Calculated properties

Within r2SCAN+U, Fr2CrCl5·4H2O (C2/c) is found to have an other spins edge below the valence band top of 0.22 eV and an other spins edge above the conduction band bottom of 0.94 eV.

Within r2SCAN+U, Cd3Mn5Cl16 (Cm) is found to have an other spins edge below the valence band top of 0.09 eV and an other spins edge above the conduction band bottom of 0.04 eV.

BaUP2S8 (P42/mbc) was studied in r2SCAN+rVV10, where its other spins edge below the valence band top equals 0.66 eV and its other spins edge above the conduction band bottom equals 0.88 eV.

Within r2SCAN meta-GGA, LiAmCl4 (I41/a) is found to have an other spins edge below the valence band top of 1.01 eV and an other spins edge above the conduction band bottom of 2.68 eV.